First-principles data

monoclinic Ta$_{2}$NbMo$_{2}$S$_{10}$ in Cm | rVV10 | unit cell volume (30 atoms) 579.8 Å³ | volume per atom 19.33 Å³
Pb4ZnS5 in I4 | MACE-MPA-0 (machine-learned potential) | unit cell volume 511.8 Å³ | number of formula units Z 2 | volume per atom 25.59 Å³
tetragonal Ca$_{2}$Cr$_{2}$Ge$_{2}$C in I4/mmm | r2SCAN+rVV10 | unit cell volume (14 atoms) 245.7 Å³
cubic GaZr$_{7}$N$_{8}$ in Fm-3m | r2SCAN | conventional cell volume (64 atoms) 755.8 Å³ | volume per atom 11.81 Å³
tetragonal AuAlSiSe$_{4}$ in I-4 | HSE12 | unit cell volume (Z = 2) 338.8 Å³
B8 magnesium telluride | HSE06+D3 | cell volume V 102.0 Å³ | number of formula units Z 2
gray antimony (Sb) | PBEsol | volume of the unit cell (hexagonal axes) 178.8 Å³ | number of atoms in the cell 6
tetragonal Ta$_{3}$Ru in P4/mmm | PBEsol | unit cell volume 66.04 Å³ | number of atoms in the cell 4 | volume per atom 16.51 Å³
trigonal BiSbCI$_{2}$ in P3m1 | r2SCAN+rVV10 | unit cell volume (5 atoms) 138.1 Å³
monoclinic BaBiSb in P2$_{1}$/m | r2SCAN | volume of the unit cell (6 atoms) 224.5 Å³
tetragonal Gd$_{3}$Cu$_{2}$CmO$_{8}$ in P4mm | r2SCAN+U | unit cell volume (14 atoms) 181.0 Å³
rhombohedral LaTiAl$_{2}$O$_{6}$ in R32 | MACE-MPA-0 (machine-learned potential) | cell volume (hexagonal axes, Z = 3) 312.5 Å³
tetragonal Sc$_{3}$CoNi$_{2}$ in P4/mmm | HSE06 (remark: doubtful) | unit cell volume 97.31 Å³ | number of formula units Z 1
triclinic MgCdS$_{2}$ in P1 | r2SCAN | conventional cell volume 186.8 Å³ | number of formula units Z 2
Y2HfO5 in Cmcm | r2SCAN | volume of the conventional unit cell 493.5 Å³ | number of atoms in the cell 32
I-Cu2WS4 in I-42m | r2SCAN+rVV10 | cell volume 294.3 Å³ | number of formula units Z 2
triclinic Mg$_{2}$SnPbPAs$_{3}$ in P1 | r2SCAN | unit cell volume (8 atoms) 221.8 Å³
ZrTiC2 in Pmmn | PBEsol | unit cell volume 90.76 Å³ | number of formula units Z 2
tetragonal LiHfON in P4/mmm | HSE06 | unit cell volume 40.92 Å³ | number of atoms in the cell 4
rhombohedral Ta$_{2}$V$_{3}$Ge in R-3m | HSE06 | unit cell volume (hexagonal axes, Z = 3) 268.2 Å³
trigonal KNiRhCl$_{6}$ in P-31m | rev-vdW-DF2 | volume of the unit cell (Z = 2) 445.5 Å³ | volume per atom 24.75 Å³
CsNaSn2O3 in R32 | r2SCAN | unit cell volume (hexagonal axes) 492.0 Å³ | number of formula units Z 3
antifluorite lithium selenide in Fm-3m | PBE | cell volume V 216.9 Å³ | number of atoms in the cell 12 | volume per atom 18.08 Å³
Sc2InGa2N5 in R3m | MACE-MPA-0 (machine-learned potential) | unit cell volume (hexagonal axes) 332.4 Å³ | number of formula units Z 3 | volume per atom 11.08 Å³